DFT results

With SOGGA11, we obtain for Hf6PtSn (R-3) (remark: doubtful: it includes the strain energy of another functional's geometry) a ΔE relative to the P-3 configuration of 36.92 meV/atom.